Simulation summary

formula  symmetry  theory  result
triclinic Y2Co(SO4)2(TeO3)2  P-1, #2  r2SCAN+U  elastic constant C24 1.3 GPa; elastic constant C25 -11.1 GPa; elastic constant C26 -2.3 GPa; elastic constant C34 9.0 GPa; elastic constant C35 -4.6 GPa; elastic constant C36 11.5 GPa
rhombohedral Ni5P6TeO24  R3, #146  r2SCAN+U  elastic constant C15 0.7 GPa
orthorhombic V5Si (vanadium silicide)  Cmmm, #65  r2SCAN  elastic constant C44 82.4 GPa; elastic constant C55 48.1 GPa; elastic constant C66 83.6 GPa
rhombohedral Ni2FeSbO6  R3, #146  r2SCAN+U and HSE06  elastic constant C15 3.7 GPa
triclinic C21H18O7  P1, #1  r2SCAN+rVV10  elastic constant C45 2.1 GPa; elastic constant C46 1.4 GPa; elastic constant C56 2.1 GPa
CsMoO3(IO3)  Pna21  r2SCAN  elastic constant C11 49.6 GPa; elastic constant C12 17.8 GPa; elastic constant C13 20.3 GPa; elastic constant C22 68.6 GPa; elastic constant C23 22.3 GPa; elastic constant C33 81.5 GPa
monoclinic La3Re2O10 (lanthanum rhenium oxide)  C2/m, #12  r2SCAN  elastic constant C46 -5.9 GPa
inverse Heusler Fe2CoGa  -  r2SCAN  elastic constant C11 194 GPa; elastic constant C12 162 GPa; elastic constant C44 127 GPa
Heusler Fe2TiSn  Fm-3m  r2SCAN  elastic constant C11 204 GPa; elastic constant C12 96.6 GPa; elastic constant C44 92.8 GPa
YFeRu  Imma  r2SCAN  elastic constant C11 171 GPa; elastic constant C12 93.5 GPa; elastic constant C13 107 GPa; elastic constant C22 213 GPa; elastic constant C23 117 GPa; elastic constant C33 164 GPa
Co2Ni3Pt3  Immm  r2SCAN  elastic constant C44 102 GPa; elastic constant C55 120 GPa; elastic constant C66 154 GPa
orthorhombic antimony selenobromide  Pnma, #62  r2SCAN+rVV10  elastic constant C44 12.7 GPa; elastic constant C55 15.8 GPa; elastic constant C66 5.9 GPa